Calculated properties

Formula; Functional; Remark; Refractive index at 633 nm
amorphous In79Si21 oxide; r²SCAN with HSE06's shift; a learned potential made the glass; 1.983
SiN₀.₇₈₆ glass (2.440 g/cc); r²SCAN with HSE06's shift; "a learned potential made the glass; this method failed a lab check: refractive index"; 2.700
(Al₀.₆La₀.₄)₂O₃ glass; r²SCAN with HSE06's shift; a learned potential made the glass; 1.844
amorphous Sn48In38Ge14 oxide; r²SCAN with HSE06's shift; a learned potential made the glass; 2.041
amorphous Zn64Mg30Sn6 oxide; r²SCAN with HSE06's shift; a learned potential made the glass; 1.958
amorphous Si61H39 at 2.115 g/cm³; r²SCAN with HSE06's shift; "a learned potential made the glass; this method failed a lab check: refractive index"; 3.484
silicon-oxygen-hydrogen glass (73 at.% Si, 9 at.% O and 18 at.% H, 2.255 g/cc); r²SCAN with HSE06's shift; "a learned potential made the glass; this method failed a lab check: refractive index"; 3.616
IZO glass (Zn:In = 64:36); r²SCAN with HSE06's shift; a learned potential made the glass; 2.173
ZTO glass (Zn:Sn = 54:46); r²SCAN with HSE06's shift; a learned potential made the glass; 2.074